* Mn-Fe-Co compound MnFeCo6 [Amm2], (001) surface plane, terminated by FeCo3 over MnCo3: DFT (r2SCAN) workfunction 4.88 eV
* Sr-Al compound SrAl, (10-10) film, about 12 Å thick: hybrid DFT (HSE06) workfunction 2.70 eV
* Ta-V-Pt compound TaVPt6 [P4/mmm], (111) surface plane: DFT (r2SCAN) workfunction 4.89 eV
* Co-Ni compound Co3Ni7 [C2/m], (11-2) surface plane, terminated by Co3Ni7 over Co3Ni7: DFT (r2SCAN) workfunction 4.95 eV
* LuNi2O4 (lutetium nickel oxide) [Fd-3m], (111) surface plane, terminated by a half layer of O over Lu: DFT (r2SCAN) workfunction 5.17 eV
* La4Zn2N (lanthanum zinc nitride) [C2/m], (20-1) surface plane: DFT (r2SCAN) workfunction 2.75 eV
* Ag3SnSe2S2 [C2], (001) surface plane, terminated by Se over Ag: r2SCAN+rVV10 workfunction 6.09 eV
* Co-Pd compound CoPd3 [P4/mmm], (001) surface plane, terminated by Pd over Pd and Co: DFT (r2SCAN) workfunction 5.13 eV
* Pd2NiF8 [C2/m], (100) surface, 8.9 Å film: DFT (r2SCAN) (remark: not the ground state) workfunction 6.95 eV
* MgAuGa [P-62m], (11-20) surface, ending in half a plane of Ga over 2 Ga: DFT (r2SCAN) workfunction 4.25 eV
* Zr2MnGe2 (zirconium manganese germanide) [P4/mbm], (111) surface plane: DFT (r2SCAN) workfunction 4.14 eV
* titanium tritelluride (TiTe3) [P21/m], (10-1) surface plane: r2SCAN+rVV10 workfunction 4.59 eV
* InMo6S8 Chevrel phase, (11-20) surface plane, terminated by S over S: DFT (r2SCAN) workfunction 5.32 eV
* SrNi2Ge (strontium nickel germanide) [P63/mmc], (0001) surface plane, no spin: DFT (r2SCAN) workfunction 2.38 eV
* In2AuCoSb2 (indium gold cobalt antimonide) [R-3m], (11-20) surface plane, 6.7 Å film: hybrid DFT (HSE06) workfunction 4.44 eV
* Sc6RhTe2 [P-62m], (10-10) surface: DFT (r2SCAN) workfunction 3.17 eV
* NbV5C3 (niobium vanadium carbide) [C2/m], (10-1) surface plane: DFT (r2SCAN) workfunction 3.34 eV
* Pd5GeSb [P4/mmm], (312) surface plane: r2SCAN+rVV10 workfunction 4.69 eV
* Sc5Si2Te [I4/mcm], (101) surface plane, terminated by Sc over Si: DFT (r2SCAN) workfunction 3.07 eV
* ytterbium trialuminide (YbAl3), (311) film, about 8 Å thick, with Pb for the outermost Al: DFT-PBEsol workfunction 3.72 eV
* Ca2LaAg2Ge2, (11-20) film, about 11 Å thick (on the ordered crystal's own axes): mBEEF workfunction 3.33 eV
* Ti2InN MAX phase, (10-10) surface plane, terminated by 2 N over Ti2In: DFT (r2SCAN) workfunction 4.50 eV
* NdMgSn [I4/mmm], (110) surface, ending in NdSn over Mg: DFT (r2SCAN) workfunction 3.81 eV
* La-Pt-Ga compound LaPtGa3 [I4mm], (100) surface plane, 10.8 Å film: DFT (r2SCAN) workfunction 4.05 eV